{"compound": "xenotime-type lutetium phosphate", "method": "DFT (r2SCAN)", "cell volume (Z = 4) [Å³]": 275.6, "volume per atom [Å³]": 11.48}
{"compound": "Bi3ScTi3O12", "space_group": "Pc", "method": "DFT (r2SCAN)", "volume of the unit cell [Å³]": 472.3, "number of atoms in the cell": 38, "volume per atom [Å³]": 12.43}
{"compound": "orthorhombic Rh2TiMg2", "space_group": "Cmmm, orthorhombic", "method": "DFT (r2SCAN)", "unit-cell volume (Z = 2) [Å³]": 171.5, "volume per atom [Å³]": 17.15}
{"compound": "MnNiSi", "space_group": "Pnma", "method": "DFT (r2SCAN)", "cell volume (12 atoms) [Å³]": 143.6}
{"compound": "monoclinic PtIrP", "space_group": "P21/c, monoclinic", "method": "DFT (r2SCAN)", "unit cell volume (12 atoms) [Å³]": 184.0}
{"compound": "cubic ZnCo2Fe", "space_group": "Fm-3m, cubic", "method": "DFT (r2SCAN)", "cell volume V (16 atoms) [Å³]": 182.2}
{"compound": "trigonal V2Ba2NaKO8", "space_group": "P-3m1, trigonal", "method": "DFT (r2SCAN)", "cell volume V (14 atoms) [Å³]": 225.5, "volume per atom [Å³]": 16.11}
{"compound": "orthorhombic potassium hexafluorohafnate (K2HfF6)", "space_group": "Cmcm, orthorhombic", "method": "DFT (PBE)", "unit cell volume [Å³]": 546.5, "number of formula units Z": 4}
{"compound": "monoclinic Ga2Ca3P4", "space_group": "C2/c, monoclinic", "method": "DFT (r2SCAN)", "unit cell volume (36 atoms) [Å³]": 801.0}
{"compound": "ZrTiPd", "space_group": "P4/nmm", "method": "MACE-MPA-0 (machine-learned potential)", "volume of the unit cell (Z = 2) [Å³]": 109.0}
{"compound": "SrCaTi2O6", "space_group": "I4mm", "method": "DFT (PBE)", "cell volume [Å³]": 245.5, "number of formula units Z": 2}
{"compound": "alpha-CsCl", "space_group": "Pm-3m", "method": "DFT (PBE)", "unit cell volume [Å³]": 69.92, "number of formula units Z": 1}